DFT results

At the DFT (r2SCAN) level, Sr₃SF₃ (R3̄) shows a highest polar longitudinal optical phonon frequency of 339 cm-1.
According to DFT (r2SCAN), barium strontium molybdenum oxide (Ba₂SrMoO₆) (C2/m) has a highest polar longitudinal optical phonon frequency of 701 cm-1.